Simulation summary

| Crystal | Space group | Case | Method | Remark | Result |
|---|---|---|---|---|---|
| TiCr₃GaSe₈ | R3m, No. 160 | - | r2SCAN meta-GGA | - | G 32.4 GPa; tensile modulus 81.7 GPa; Poisson coefficient 0.26; crystallographic density Dx 5.29 g/cm3; bulk modulus (K) 57.1 GPa; universal elastic anisotropy index 0.27 |
| TiGeO₄ | Cm, No. 8 | neutral native titanium interstitial (Tiᵢ), 36 atoms per supercell, pure elements as reference | HSE06 hybrid DFT | doubtful: it includes the strain energy of another functional's geometry | energy of formation -0.38 eV |
| AlNiTi | Cmcm, No. 63 | partner: sapphire(0001) | r2SCAN meta-GGA | - | work of adhesion on sapphire(0001) (r2SCAN) 2.11 J m⁻² |
| Zn₃Be₂S₅ | R3m, No. 160 | - | mTASK | - | hole conductivity effective mass (directional harmonic mean) 0.567 m₀ |